Simulation summary

crystal & space group & case & method & remark & result \\
\hline
LaYAgAl & F4̄3m, no. 216 & neutral vacancy on the La sublattice, simulation box of 32 atoms & r2SCAN & - & density of states within about 0.4 eV of the Fermi energy 0.760 states/eV per atom \\
Ta₄Co₇RuAl₄ & P4̄3m, no. 215 & - & HSE06 & - & density of states within about 0.4 eV of the Fermi energy 0.180 states/eV per atom; DOS spin polarization near EF 87.70 %; largest on-site spin moment 1.393 μ_B \\
URuSb & P-62m & - & r2SCAN & - & density of states within about 0.4 eV of the Fermi energy 0.843 states/eV per atom; DOS spin polarization near EF 69.59 %; largest on-site spin moment 2.251 μ_B \\
Ca₂N₂H & C2/c, no. 15 & - & r2SCAN+SOC & - & density of states within about 0.4 eV of the Fermi energy 0.333 states/eV per atom \\
Pb5Si7 & P3m1 & - & r2SCAN & - & density of states within about 0.4 eV of the Fermi energy 0.248 states/eV per atom \\
Pt₅SnP & P4/mmm, no. 123 & neutral vacancy on the Pt sublattice (11-fold site), simulation box of 28 atoms & PBEsol & - & density of states within about 0.4 eV of the Fermi energy 0.369 states/eV per atom \\
Y₁₀Ga₃Sb₃ & P6̄2m, no. 189 & neutral Ga self-interstitial, simulation box of 32 atoms & PBEsol & - & density of states within about 0.4 eV of the Fermi energy 0.846 states/eV per atom \\
Sc₅Fe₂Cu & Fmmm, no. 69 & neutral vacancy on the Fe sublattice, simulation box of 32 atoms & HSE06 & - & density of states within about 0.4 eV of the Fermi energy 0.727 states/eV per atom \\
ZrPtSe₂Te₂ & P3̄m1, no. 164 & neutral vacancy on the Pt sublattice, simulation box of 24 atoms & rVV10 & - & density of states within about 0.4 eV of the Fermi energy 0.461 states/eV per atom \\
Mn₃AuN & P4̄m2, no. 115 & - & vdW-DF-C09 & - & density of states within about 0.4 eV of the Fermi energy 0.900 states/eV per atom; largest on-site spin moment 2.939 μ_B \\
TaNbRu & Fmm2 & - & optB86b-vdW & doubtful: the average over energy may be far from the value at the Fermi level itself, and can even change the other way & density of states within about 0.4 eV of the Fermi energy 0.877 states/eV per atom \\
Ti2CPb & C2/m & - & r2SCAN & - & density of states within about 0.4 eV of the Fermi energy 0.592 states/eV per atom; G_VRH 58.37 GPa; Young's modulus (Voigt–Reuss–Hill average) 151.4 GPa; Hill-averaged Poisson ratio 0.296; longitudinal sound speed in the polycrystalline material 4.929 km s⁻¹; transverse wave speed cT in a polycrystalline solid 2.651 km s⁻¹ \\